crystal	symmetry	system	method	result
Ta2Co	I4/mcm	(110) biaxial strain, ε = +2%	PBEsol+DMFT	Sommerfeld coefficient γ 6.684 mJ/(mol K²)
Ir7Ru	P-6m2	-	DFT (PBEsol)	average linear thermal expansion coefficient at room temperature 6.207 ppm/K; Grüneisen parameter at room temperature 2.457; isobaric heat capacity Cp at room temperature 199.52 J/(mol K); S at 298.15 K 282.56 J/(mol K)